Calculated properties

Zr2Ta2SiB6 in P-6m2, No. 187 was studied in r²SCAN, where its unit cell volume (Z = 1) equals 121.1 Å³ and its volume per atom equals 11.01 Å³.
Pt2Ni2Pd in Cm, No. 8 was studied in DFT-LDA, where its unit cell volume equals 129.1 Å³, its number of formula units Z equals 2 and its volume per atom equals 12.91 Å³.
Within SCAN, NaCl-type YAs is found to have a unit cell volume (8 atoms) of 196.7 Å³.
MgSn2ZnO4 in Pmmm was studied in r²SCAN, where its unit cell volume equals 109.0 Å³ and its number of formula units Z equals 1.
Within r²SCAN, Mn3O2(SO4)2 in P2_1/c, No. 14 is found to have a unit cell volume of 360.9 Å³ and a number of atoms in the cell of 30.
Within HSEsol, Ba3MgNb2O9 in P-3m1 is found to have a unit cell volume of 199.0 Å³, a number of formula units Z of 1 and a volume per atom of 13.27 Å³.
LiCo34BO36 in Pm, No. 6 was studied in r²SCAN+U, where its unit cell volume (72 atoms) equals 838.8 Å³.
Be3(BO3)2 in R-3c, No. 167 was studied in r²SCAN, where its unit cell volume (hexagonal axes) equals 543.8 Å³ and its number of formula units Z equals 6.
MgTiN2 in I41/amd was studied in TM, where its unit cell volume (Z = 4) equals 155.0 Å³.
Within PET-OMat-S (machine-learned potential), Heusler MnPd2Ge is found to have a unit cell volume (Z = 4) of 241.4 Å³.
Lu2Y2Zr3N8 in P4_12_12, No. 92 was studied in HSE, where its unit cell volume (60 atoms) equals 832.2 Å³ and its volume per atom equals 13.87 Å³.
Within r²SCAN, MnCuSi2 in P2_1, No. 4 is found to have a unit cell volume (Z = 2) of 92.27 Å³ and a volume per atom of 11.53 Å³.
Within PET-OMAD-S (machine-learned potential), Nb3VAu2 in P-1, No. 2 is found to have a unit cell volume of 197.8 Å³, a number of formula units Z of 2 and a volume per atom of 16.49 Å³.
Ta3Al2N in P4_132, No. 213 was studied in r²SCAN, where its unit cell volume (Z = 4) equals 343.7 Å³.
Within GGA-PBEsol, ordered Ba2Zn0.5Hg0.5O3 in Cc, No. 9 is found to have a unit cell volume (48 atoms) of 861.4 Å³.
LaMn2SiGeC in P4mm, No. 99 was studied in r²SCAN, where its unit cell volume equals 94.47 Å³ and its number of formula units Z equals 1.
La4SbP2S in P2/m, No. 10 was studied in MS0, where its unit cell volume (Z = 1) equals 231.0 Å³ and its volume per atom equals 28.88 Å³.
NbSi2C3 in Imm2, No. 44 was studied in GGA-PBE, where its unit cell volume (12 atoms) equals 140.7 Å³.
Within SevenNet-0 (machine-learned potential), BeMn3Te4 in P3m1, No. 156 (remark: not the ground state) is found to have a unit cell volume (8 atoms) of 239.0 Å³ and a volume per atom of 29.87 Å³.
Within GGA-PBEsol, HgBa2Ca2Pd3O8 in P4/mmm, No. 123 is found to have a unit cell volume (16 atoms) of 251.6 Å³.
Within GGA-PBEsol, CaCN2 in R-3m, No. 166 is found to have a unit cell volume (hexagonal axes) of 171.7 Å³, a number of formula units Z of 3 and a volume per atom of 14.31 Å³.
B2 TiOs in Pm-3m was studied in PET-OMat-S (machine-learned potential), where its unit cell volume (Z = 1) equals 29.67 Å³.
Within r²SCAN, Ca6Bi3IBr2 in C2/m is found to have a unit cell volume (24 atoms) of 817.4 Å³ and a volume per atom of 34.06 Å³.
Ti4O5 in I4/m, No. 87 was studied in r²SCAN+U, where its unit cell volume (Z = 2) equals 190.1 Å³.
Within r²SCAN, SrScSb in I4/mmm, No. 139 is found to have a unit cell volume (12 atoms) of 365.3 Å³.
CrNi2Ir in I-4m2, No. 119 was studied in r²SCAN, where its unit cell volume (8 atoms) equals 95.52 Å³.
GeTa2O6 in Cc, No. 9 was studied in GGA-PBE, where its unit cell volume equals 470.9 Å³ and its number of atoms in the cell equals 36.
ScTl3V2O8 in P-3m1 was studied in PBE+U, where its unit cell volume equals 227.6 Å³ and its number of atoms in the cell equals 14.
Within r²SCAN+rVV10, Cu2Sb-type MnAlGe is found to have a unit cell volume of 88.26 Å³, a number of formula units Z of 2 and a volume per atom of 14.71 Å³.
Within r²SCAN+rVV10, rock salt CsH is found to have a unit cell volume (Z = 4) of 248.6 Å³.
Within PET-MAD-S 1.6 (machine-learned potential), InGa3Sb4 in R3m, No. 160 is found to have a unit cell volume (hexagonal axes) of 730.1 Å³ and a number of formula units Z of 3.
Within SevenNet-0 (machine-learned potential), Ni2AuSi in P4/mmm, No. 123 is found to have a unit cell volume (4 atoms) of 50.42 Å³ and a volume per atom of 12.61 Å³.